Computed values

NbTiBa2O6 (Fm-3m, No. 225) by PBEsol → unit-cell volume 525.3 Å³, number of atoms in the cell 40
AlCu2Ti (P4mm, No. 99) by EAM (force field) (remark: doubtful: it relaxed to a cell whose proportions differ from the given one's by over 8%) → unit-cell volume 58.74 Å³, number of atoms in the cell 4
IrCuS2 (P2/m, No. 10) by r²SCAN → unit-cell volume 134.2 Å³, number of formula units Z 2
Al2Cu2NbTa (Amm2, No. 38) by r²SCAN → unit-cell volume 345.8 Å³, number of formula units Z 4
Al4In4P4SbAs3 (Cm, No. 8) by SevenNet-l3i5 (machine-learned potential) → unit-cell volume (32 atoms) 822.5 Å³
Ag2RbCsSe2 (P4mm, No. 99) by r²SCAN → unit-cell volume 178.7 Å³, number of formula units Z 1
GaMn2VO6 (R3, No. 146) by r²SCAN → unit-cell volume (hexagonal axes) 303.2 Å³, number of formula units Z 3, volume per atom 10.11 Å³
CoMn5 (Amm2, No. 38) by r²SCAN → unit-cell volume (Z = 2) 123.5 Å³, volume per atom 10.29 Å³
Hg3SbS4Cl (P6_3mc, No. 186) by r²SCAN → unit-cell volume (Z = 2) 470.9 Å³
Cu2O5P (C2/c, No. 15) by r²SCAN → unit-cell volume 339.5 Å³, number of formula units Z 4, volume per atom 10.61 Å³
AuCu3-type Pd3Y by MS2 → unit-cell volume 67.64 Å³, number of formula units Z 1
hcp V by PBEsol → unit-cell volume 26.64 Å³, number of atoms in the cell 2